DFT results

With MACE-MPA-0 (machine-learned potential), we obtain for Fe4CoPd2Cu (space group P4/mmm, tetragonal) a volume of the unit cell of 103.0 Å³ and a number of atoms in the cell of 8. Calculations on Mg2GeSiN4 (space group Pmn21) with r2SCAN+rVV10 yield a cell volume of 177.0 Å³ and a number of atoms in the cell of 16. Calculations on InLiO (space group P4/mmm, tetragonal) with LDA yield a unit-cell volume of 38.44 Å³ and a number of formula units Z of 1. Calculations on Ta3WC4 (space group I4/mmm, tetragonal) with r²SCAN yield a unit-cell volume (Z = 2) of 174.7 Å³. Calculations on Ni3Cu4Al5 (space group Cmm2, orthorhombic) with EAM (force field) yield a unit-cell volume (24 atoms) of 345.7 Å³. With PET-MAD-S 1.6 (machine-learned potential), we obtain for Li3Pt (space group Fm-3m) a cell volume V of 218.9 Å³ and a number of formula units Z of 4. With EAM (force field), we obtain for Fe4PtNi3 (space group Cmmm, orthorhombic) a conventional cell volume (Z = 2) of 183.3 Å³. With r2SCAN+rVV10, we obtain for TaPtTe2 (space group P2_1/c, monoclinic) a unit cell volume (Z = 4) of 391.7 Å³. Calculations on Mn6FeCo5 (space group Immm, orthorhombic) with GGA-PBEsol yield a cell volume V of 264.3 Å³ and a number of atoms in the cell of 24. With GGA-PBEsol, we obtain for Cd2ZnTe3 (space group C2) a conventional cell volume of 765.9 Å³ and a number of formula units Z of 4. With AM05, we obtain for ZnHg3Se4 (space group Amm2, orthorhombic) a volume of the conventional unit cell of 464.6 Å³ and a number of atoms in the cell of 16. With r2SCAN+D3(BJ), we obtain for TiSn4S4Se6 (space group P3m1, trigonal) a volume of the unit cell (Z = 1) of 362.6 Å³. With GGA-PBEsol, we obtain for Rb2MgGeS4 (space group I-42m) a volume of the conventional unit cell (16 atoms) of 402.1 Å³. Calculations on Ag3NbS4 (space group P-43m, cubic) with r2SCAN+rVV10 yield a conventional cell volume of 214.7 Å³, a number of atoms in the cell of 8 and a volume per atom of 26.84 Å³. With r²SCAN, we obtain for Al2CTe (space group I-42d) a unit cell volume (Z = 4) of 298.7 Å³. Calculations on Co (space group Im-3m, cubic) with GGA-PBEsol yield a cell volume (2 atoms) of 21.15 Å³ and a volume per atom of 10.57 Å³. Calculations on V2Ir3 (space group I4/mmm, tetragonal) with HISS yield a volume of the unit cell of 138.2 Å³, a number of formula units Z of 2 and a volume per atom of 13.82 Å³. With r2SCAN+SOC, we obtain for CsIn3Br4 (space group Cmmm, orthorhombic) a unit cell volume (Z = 2) of 631.4 Å³. With r²SCAN, we obtain for WV2 (space group Fd-3m, cubic) a volume of the unit cell (Z = 8) of 337.4 Å³. Calculations on MgGeSbAs (space group I2_12_12_1, orthorhombic) with HSE yield a unit cell volume (Z = 4) of 444.3 Å³. With r²SCAN, we obtain for HfTaC2 (space group I4_1/amd, tetragonal) a cell volume V (16 atoms) of 187.4 Å³. With r2SCAN+rVV10, we obtain for Y4Sb2PS (space group P2/m, monoclinic) a unit cell volume (Z = 1) of 204.1 Å³. With r²SCAN, we obtain for rock-salt InP (space group Fm-3m, cubic) a volume of the unit cell (8 atoms) of 166.0 Å³. With MACE-MPA-0 (machine-learned potential), we obtain for BaPbZr2O6 (space group P4/mmm, tetragonal) a volume of the unit cell (10 atoms) of 151.7 Å³.